Calculations on TaNb6Pd [Pm-3] with MACE-MPA-0 (machine-learned potential) yield a unit cell volume (8 atoms) of 144.7 Å³.

With DFT (PBE), we obtain for La₄Fe₃Sn₈ [Pmm2] a unit cell volume (Z = 1) of 384.4 Å³ and a volume per atom of 25.63 Å³.

With DFT (PBEsol), we obtain for EuHgPb [P6₃mc] a unit cell volume of 166.8 Å³ and a number of formula units Z of 2.

With MS1, we obtain for Hf₃ZrC₄ [P4/mmm] a unit cell volume of 100.3 Å³, a number of formula units Z of 1 and a volume per atom of 12.54 Å³.

Calculations on CaGdO₂ [R3̄m] with DFT (r2SCAN) yield a unit cell volume (hexagonal axes, 12 atoms) of 169.2 Å³ and a volume per atom of 14.10 Å³.

With DFT (r2SCAN), we obtain for KNa(OH)₂ [I4/mcm] a unit cell volume of 283.4 Å³ and a number of formula units Z of 4.

Calculations on Rb₂Sr₃Si₄Te₄O₂₄ [R3̄] with r2SCAN+rVV10 yield a unit cell volume (hexagonal axes, 111 atoms) of 1462 Å³.

With DFT (r2SCAN), we obtain for UZrCo₂ [Fm3̄m] a unit cell volume (Z = 4) of 281.1 Å³.